| Crystal | Space group | Theory | ΔE_hull [meV/atom] | Cohesive energy (E_coh) [eV/atom] | Electronic DOS g(EF) [per eV per atom] | Sommerfeld constant without mass enhancement [mJ/(mol K²)] | Density [g cm⁻³] | ΔEf with SOC [eV/atom] |
|---|---|---|---|---|---|---|---|---|
| Cs6AuH4 | Cmcm | r2SCAN+rVV10 | 44 | 1.86 | 0.39 | 10.1 | 4.29 | -0.230 |
| LaCeSbO2 | I4mm, #107 | DFT (r2SCAN) | 0.0 | 6.18 | 0.50 | 5.95 | 6.63 | -2.954 |